With DFT (r2SCAN), we obtain for tetragonal Sc<sub>5</sub>NiPd<sub>4</sub> (P4/mmm, tetragonal) a number of electrons in occupied 3d states per Sc atom of 1.8, a centre of gravity of the occupied Sc 3d states with respect to the Fermi energy of -2.40 eV, a number of electrons in occupied 3d states per Ni atom of 8.9, a centre of gravity of the occupied Ni 3d states with respect to the Fermi energy of -2.07 eV, a number of electrons in occupied 4d states per Pd atom of 9.3 and a centre of gravity of the occupied Pd 4d states with respect to the Fermi energy of -3.74 eV.
Calculations on In4B2P3As3 (P3m1) with DFT (PBEsol) yield a G<sub>Hill</sub> of 29.75 GPa, a Young's modulus E in the Hill approximation of 78.32 GPa, a C11 of 98.58 GPa, a C12 of 52.51 GPa, a C13 of 44.07 GPa and a C33 of 174.6 GPa.
Calculations on electron transport in monoclinic Ca<sub>5</sub>Si<sub>2</sub>N<sub>6</sub> (C2/c, monoclinic) with r2SCAN + spin-orbit coupling yield a thermoelectric power at 300 K and a carrier density of 1e+18 cm⁻³ of -406 uV/K, a thermoelectric power at 300 K and a carrier density of 1e+19 cm⁻³ of -216 uV/K, a thermoelectric power at 300 K and a carrier density of 1e+20 cm⁻³ of -91 uV/K and a thermoelectric power at 300 K and a carrier density of 1e+21 cm⁻³ of -42 uV/K.
With SevenNet-l3i5+D3(BJ) (machine-learned potential), we obtain for ZnCdAl2Br8 (P1) (on the lattice of ZnCdAl2Cl8) a minimum optical phonon frequency ω<sub>min</sub> at the Γ point (imaginary modes negative) of 32.43 cm⁻¹.